Simulation summary

According to DFT (r2SCAN), an As4 La2 Rh3 Ru1(112) slab (P-4m2) (RhAs-terminated, with La2RuRhAs2 beneath) has a Δz of surface As (positive away from the slab center) of -0.23 Å and a Δz of surface Rh (positive away from the slab center) of -0.32 Å.

At the r²SCAN+rVV10 level, a Ba1 Bi2 Mg2(0001) slab (P-3m1) (Mg-terminated, with Bi beneath) shows a Δz of surface Mg (positive away from the slab center) of -0.24 Å.

At the r²SCAN+rVV10 level, the (10-1) surface plane of dithallium tritelluride (Tl2Te3) (C2/c) (Te-terminated, with Tl beneath) shows a Δz of surface Te (positive away from the slab center) of -0.09 Å.

According to DFT (r2SCAN), a N1 Re2(0001) slab (P6_3/mmc) (terminated by half a plane of N, with Re beneath) has a Δz of surface N (positive away from the slab center) of -0.32 Å.

According to DFT (r2SCAN), a Fe1 Pt2 Zn1(100) slab (P4/mmm) (terminated by half a plane of FeZn, with 2 Pt beneath) has a Δz of surface Fe (positive away from the slab center) of -0.25 Å and a Δz of surface Zn (positive away from the slab center) of -0.07 Å.

At the DFT (r2SCAN) level, a K4 Mo4 O16 Th1(001) slab (I4_1/a) (terminated by 2 O, with 2 O and 4 O beneath) shows a Δz of surface O (positive away from the slab center) of -0.01 Å.

At the DFT (r2SCAN) level, an Au2 Be1(001) slab (I4/mmm) (Au-terminated, with Be beneath) shows a Δz of surface Au (positive away from the slab center) of 0.06 Å.

According to DFT (r2SCAN), an Au1 Bi1 Pd2(111) slab (Fm-3m) (terminated by half a plane of Bi, with Pd beneath) has a Δz of surface Bi (positive away from the slab center) of -0.23 Å.

According to r²SCAN+rVV10, a C7H12Li2O11S(1-10) slab (P-1) (O-terminated, with H beneath) has a Δz of surface O (positive away from the slab center) of 0.04 Å.

According to DFT (r2SCAN), the (110) surface of Heusler Co2MnSb (Fm-3m) (ending in Co2MnSb over Co2MnSb) has a Δz of surface Co (positive away from the slab center) of -0.08 Å, a Δz of surface Mn (positive away from the slab center) of -0.05 Å and a Δz of surface Sb (positive away from the slab center) of 0.13 Å.

According to DFT (r2SCAN), an Al1 C1 O1 Y1(10-10) slab (P6_3mc) (terminated by half a plane of Al2O2, with YC beneath) has a Δz of surface Al (positive away from the slab center) of -0.52 Å and a Δz of surface O (positive away from the slab center) of -0.12 Å.

At the DFT (r2SCAN) level, a Nb6 O16 Sr1(010) slab (Amm2) (Nb2O2-terminated, with O beneath) shows a Δz of surface Nb (positive away from the slab center) of -0.03 Å.